Computed values

r2SCAN with the coupling to phonons predicts that tetragonal LaNiCuGe2 (No. 129) has a Sommerfeld constant γ from r2SCAN of 6.22 mJ/(mol K²). r2SCAN with the coupling to phonons gives ScMo2 (Fd-3m) a Sommerfeld constant γ from r2SCAN of 11.13 mJ/(mol K²).